Calculated properties

cubic LiPdGa2 (Fm-3m, cubic) by DFT-r2SCAN → volume of the conventional unit cell 227.8 Å³, number of formula units Z 4
Rb3ZrSe3 (C2/m) by r²SCAN+rVV10 → volume of the conventional unit cell (Z = 4) 1026 Å³, volume per atom 36.64 Å³
rhombohedral La2RhSi (R3m, rhombohedral) by r²SCAN+rVV10 → cell volume V (hexagonal axes, 12 atoms) 349.0 Å³
orthorhombic CoB (Cmcm, orthorhombic) by PET-OMat-S (machine-learned potential) → cell volume V 62.52 Å³, number of atoms in the cell 8